First-principles data

| Crystal | Space group | System | Theory | Remark | Surface energy per unit area [J/m^2] |
|---|---|---|---|---|---|
| orthorhombic Zn₂HgTe₃(0 1 0) | Imm2 | 6.6 Å thin film | Stillinger-Weber (force field) | - | 0.7 |
| cubic antiperovskite Ba₃SbN(1 0 0) | - | - | DFT-r2SCAN | may be polar | 0.6 |
| orthorhombic In₆IrSr(1 0 0) | Pmma | top layer a half layer of In, then In | DFT-r2SCAN | - | 0.8 |
| hexagonal lithium arsenide(101̄1) | P6₃/mmc | top layer Li, then 2 Li | DFT-r2SCAN | - | 0.7 |
| TiW4 | C2/m | (100) surface | DFT-r2SCAN | - | 3.2 |
| cubic Ni₄Cu₃YO₁₂(3 1 0) | Im3̄ | - | DFT-r2SCAN | - | 1.6 |
| rhombohedral NbCa₃O₆(145̄0) | R3̄ | - | DFT-r2SCAN | - | 0.6 |
| tetragonal Ir₅Sc₂SiB₂(3 1 1) | P4/mbm | top layer a half layer of Ir, then B | DFT-r2SCAN | - | 2.0 |
| tetragonal In₄Pd₂Sc(1 1 3) | P4/mmm | - | DFT-r2SCAN | - | 1.0 |
| tetragonal Al₂Mg₄La(2 0 1) | P4₂/mnm | - | DFT-r2SCAN | - | 0.9 |
| monoclinic B₃O₂F₅(1 0 5̄) | P2₁ | - | DFT-r2SCAN | - | 0.1 |
| rhombohedral Ga₄HgP₄Se(112̄0) | R3m | top layer Ga4HgP4Se, then Ga4HgP4Se | DFT-r2SCAN | - | 0.7 |
| Cs4GaAlBi4 | Pnma | (111) surface | DFT-r2SCAN | perhaps lowered by a distortion | 0.2 |
| MnFe2 | I4/mmm | (101) surface | DFT-r2SCAN | - | 2.2 |
| orthorhombic Al₅ZnV₆(0 1 1) | Immm | top layer a half layer of Zn, then V | DFT-r2SCAN | - | 2.2 |
| half-Heusler SnCoTa(3 3 1) | F4̄3m | treated as non-magnetic | r2SCAN+rVV10 | may be polar | 2.8 |
| tetragonal PdRuTi₄(1 1 0) | P4/mmm | 6.5 Å thin film | DFT-PBEsol | - | 2.3 |
| tetragonal Ir₄Mn(2 3 1) | I4/m | - | DFT-r2SCAN | - | 2.6 |
| defect chalcopyrite cadmium thiogallate(1 0 0) | I4̄ | - | DFT-r2SCAN | - | 0.6 |
| orthorhombic TiInAgS₃(0 1 0) | Cmcm | top layer Ag, then In | DFT-r2SCAN | - | 0.4 |
| C11b PdZr₂(1 0 3) | - | top layer PdZr2, then PdZr2 | DFT-r2SCAN | - | 1.6 |
| monoclinic InCu₃Ag₂(0 1 0) | Cm | 6.1 Å thin film | DFT-PBEsol | - | 1.1 |
| cubic Cu₄MgNd(3 1 1) | F4̄3m | - | DFT-r2SCAN | - | 1.3 |
| tetragonal Ti₂AlAsO₈(1 1 0) | I4̄2d | - | DFT-r2SCAN | - | 0.9 |